Task: estimate the r²SCAN+U result for InFe3O6 (Ia-3).
Answer: elastic shear modulus 74 GPa and modulus of elasticity 198 GPa

Q: What does r2SCAN give for Sc3H2S2 (R-3m)?
A: The elastic shear modulus is 72 GPa and the modulus of elasticity is 176 GPa.

Q: What does r²SCAN+rVV10 give for GaCdSbS (Pmn21)?
A: The elastic shear modulus is 25 GPa and the modulus of elasticity is 65 GPa.

Q: What does r²SCAN+rVV10 give for Be2MgTe3 (Cc)?
A: The elastic shear modulus is 27.2 GPa, the modulus of elasticity is 69.4 GPa, the ν is 0.28, the density is 4.57 g cm⁻³, the bulk modulus is 51.6 GPa and the universal anisotropy factor A_U is 0.50.

Q: What does r²SCAN+rVV10 give for zinc-blende InAs (F-43m)?
A: The elastic shear modulus is 29 GPa and the modulus of elasticity is 74 GPa.
When it is measured, the shear modulus is 30.5 GPa (isotropic average) and the Young's modulus is 74 GPa.

Task: estimate the r²SCAN+U result for VFeF6 (R-3).
Answer: elastic shear modulus 38.2 GPa, modulus of elasticity 80.5 GPa, ν 0.05, density 3.66 g cm⁻³, bulk modulus 24.2 GPa and universal anisotropy factor A_U 3.6

Q: What does r2SCAN give for Ag3RbSe2 (C2/m)?
A: The elastic shear modulus is 12.3 GPa, the modulus of elasticity is 32.7 GPa, the ν is 0.33, the density is 6.24 g cm⁻³, the bulk modulus is 32.1 GPa and the universal anisotropy factor A_U is 1.6.

Q: What does r²SCAN+U give for NiGeB2O6 (R-3)?
A: The elastic shear modulus is 112 GPa and the modulus of elasticity is 281 GPa.

Task: estimate the r2SCAN result for TaZrInO6 (P-31c).
Answer: elastic shear modulus 81.6 GPa, modulus of elasticity 212 GPa, ν 0.30, density 7.17 g cm⁻³, bulk modulus 166 GPa and universal anisotropy factor A_U 0.30

Q: What does r2SCAN give for Al2TeS4 (I4/m)?
A: The elastic shear modulus is 23.2 GPa, the modulus of elasticity is 51.9 GPa, the ν is 0.12, the density is 3.07 g cm⁻³, the bulk modulus is 19.5 GPa and the universal anisotropy factor A_U is 1.0.

Task: estimate the r2SCAN result for Gd3CCl3 (I4132).
Answer: elastic shear modulus 34.7 GPa, modulus of elasticity 85.3 GPa, ν 0.23, density 6.24 g cm⁻³, bulk modulus 52.6 GPa and universal anisotropy factor A_U 0.74

Q: What does r2SCAN give for FeMn3 (Pmmm)?
A: The elastic shear modulus is 55 GPa and the modulus of elasticity is 136 GPa.